First-principles data

LaBiO2Cl2 (P4mm) by HSE06 => unit cell volume (6 atoms) 114.8 Å³
NaAuO (#139) by PBE => cell volume (24 atoms) 425.3 Å³
Co₃Ru₂Cu₂ (#12) by PBEsol => unit cell volume 161.4 Å³, number of formula units Z 2, volume per atom 11.53 Å³
gamma-Ni₂SiO₄ by r2SCAN+rVV10 => cell volume V (56 atoms) 516.3 Å³, volume per atom 9.219 Å³
TlAuTe (#198) by PBEsol => unit cell volume 351.1 Å³, number of atoms in the cell 12
InGaAl₄N₆ (#146) by PET-OMAD-S+D3(BJ) (machine-learned potential) => unit cell volume (hexagonal axes) 402.1 Å³, number of formula units Z 3
Mg3Cd2O5 (R-3m) by MACE-MPA-0 (machine-learned potential) => unit cell volume (hexagonal axes) 335.6 Å³, number of atoms in the cell 30
CuGaTi2O6 (R3) by SevenNet-0 (machine-learned potential) => cell volume (hexagonal axes) 317.0 Å³, number of atoms in the cell 30, volume per atom 10.57 Å³
Al₄Ga₃P₅As₂ (#160) by PBEsol => unit cell volume (hexagonal axes) 883.1 Å³, number of formula units Z 3
SnSi₃ (#164) by PBEsol => unit cell volume 186.1 Å³, number of formula units Z 2
Cu2C3S3 (P-1) by r²SCAN => cell volume V (Z = 2) 235.7 Å³, volume per atom 14.73 Å³
ScTi2VC4 (R-3m) by r²SCAN => cell volume V (hexagonal axes, Z = 3) 248.4 Å³